When HfTi3Mn2 (P4/mmm) is calculated with PBEsol, the volume of the unit cell is 88.61 Å³, the number of atoms in the cell is 6 and the volume per atom is 14.77 Å³.